With r²SCAN, we obtain for V3MnFe2 (P4/mmm) an E above hull of 29 meV per atom, an atomisation energy per atom of 4.55 eV per atom, an electronic DOS g(E_F) of 0.46 per eV per atom, a band-structure Sommerfeld coefficient γ_band of 6.42 mJ/(mol K²) and a theoretical density of 6.73 g/cm^3.

Calculations on RuNiGaSi (Pmmm) with PBEsol+DMFT yield an electronic specific-heat coefficient γ of 5.352 mJ/(mol K²).

Calculations on BaCuZnGa (R3m) with r²SCAN yield an E above hull of 47 meV per atom, an atomisation energy per atom of 2.84 eV per atom, an electronic DOS g(E_F) of 0.53 per eV per atom, a band-structure Sommerfeld coefficient γ_band of 5.00 mJ/(mol K²) and a theoretical density of 5.91 g/cm^3.

Calculations on K2PtS2 (Immm) with r²SCAN yield a molar heat capacity at constant volume at 50 K of 42.0 J/(mol K), a molar heat capacity at constant volume at 100 K of 79.5 J/(mol K), a molar heat capacity at constant volume at 200 K of 108.0 J/(mol K), a molar heat capacity at constant volume at 298 K of 116.5 J/(mol K), a molar heat capacity at constant volume at 600 K of 122.5 J/(mol K) and a molar heat capacity at constant volume at 1000 K of 124.0 J/(mol K).

With r2SCAN+rVV10, we obtain for CaYBi (I4/mmm) an E above hull of 25 meV per atom, an atomisation energy per atom of 3.88 eV per atom, an electronic DOS g(E_F) of 0.42 per eV per atom, a band-structure Sommerfeld coefficient γ_band of 2.94 mJ/(mol K²), a theoretical density of 5.90 g/cm^3 and a formation energy E_f calculated with spin–orbit coupling (SOC) of -0.823 eV per atom.

With PBEsol+DMFT, we obtain for Ti2TaN3 (Immm) an electronic specific-heat coefficient γ of 6.660 mJ/(mol K²).

With r²SCAN, we obtain for Au5SnSb2 (P21/m) an E above hull of 42 meV per atom, an atomisation energy per atom of 3.20 eV per atom, an electronic DOS g(E_F) of 0.35 per eV per atom, a band-structure Sommerfeld coefficient γ_band of 6.56 mJ/(mol K²), a theoretical density of 12.51 g/cm^3 and a formation energy E_f calculated with spin–orbit coupling (SOC) of -0.011 eV per atom.

With r²SCAN, we obtain for CaY2S4 (Pnma) a phonon entropy S_ph(50 K) of 15.4 J/(mol K), a phonon entropy S_ph(100 K) of 60.2 J/(mol K), a phonon entropy S_ph(200 K) of 146.3 J/(mol K), a phonon entropy S_ph(298 K) of 207.9 J/(mol K), a phonon entropy S_ph(600 K) of 324.8 J/(mol K) and a phonon entropy S_ph(1000 K) of 413.0 J/(mol K).